Calculated properties

Formula, Space group, Functional, Result
Th2Rh2Hg, #127, rev-vdW-DF2, unit-cell volume (10 atoms) 224.7 Å³
K9NTe3, #221, PET-MAD-S 1.6 (machine-learned potential), unit-cell volume (13 atoms) 477.6 Å³
Sr3Hf2TiO9, P-3m1, revPBE, unit-cell volume (15 atoms) 207.4 Å³; volume per atom 13.82 Å³
zinc-blende HfC, -, LDA, unit-cell volume 122.0 Å³; number of formula units Z 4; volume per atom 15.25 Å³
TaNb2HfC4, #156, HSE, unit-cell volume 108.3 Å³; number of atoms in the cell 8; volume per atom 13.54 Å³
Nb4Mo2Si3Ge, Amm2, r²SCAN, unit-cell volume 310.9 Å³; number of formula units Z 2
Zr3Co3Al, #63, r²SCAN, unit-cell volume 446.9 Å³; number of formula units Z 4
NaLaTi2O6, #123, r²SCAN, unit-cell volume 117.0 Å³; number of atoms in the cell 10
YPd3B, #221, r²SCAN, unit-cell volume (Z = 1) 79.35 Å³
NiCu2, #164, PET-OMat-S (machine-learned potential), unit-cell volume (3 atoms) 34.05 Å³
ScNb3C2P2, #156, HSE12s+SOC, unit-cell volume 109.5 Å³; number of formula units Z 1
CsAlTe2, #15, r²SCAN+D3(BJ), unit-cell volume 645.9 Å³; number of atoms in the cell 16
Ge3Sn3C2, #160, HSE, unit-cell volume (hexagonal axes) 474.3 Å³; number of formula units Z 3; volume per atom 19.76 Å³
AlVW, #156, r²SCAN, unit-cell volume (3 atoms) 44.01 Å³; volume per atom 14.67 Å³
Ag3AsSe4, #215, PET-OMAD-S (machine-learned potential), unit-cell volume 202.0 Å³; number of atoms in the cell 8
Ra2LaOsO6, #225, HSE, unit-cell volume (Z = 4) 646.0 Å³